Calculations on SrCa2ZnO4 (Cmcm) with DFT-r2SCAN yield an E_hull of 38 meV/atom, a cohesive energy of 5.08 eV per atom and a crystal density of 4.38 g/cm3.
With DFT-r2SCAN, we obtain for marcasite-type RuTe2 (absolute temperature 600 K) a median mean free path of heat carriers of 34 nm, a median phonon group velocity (heat-carrying modes) of 2.4 km/s and a median phonon lifetime (heat-carrying modes) of 14 ps.